DFT results

Crystal	Symmetry	System	Theory	Result
AsMnO6Sr2	I4/m	-	r²SCAN+U	bulk modulus 156 GPa
M-terbium orthotantalate	-	point defect V_{Tb}, in the growth that favours it most	r²SCAN with HSE06 band edges	formation energy with Fermi level at valence band top (charge +2) 3.83 eV; formation energy with Fermi level at valence band top (charge -1) 7.96 eV; formation energy with Fermi level at valence band top (charge -2) 9.11 eV; formation energy with Fermi level at valence band top (charge -3) 10.49 eV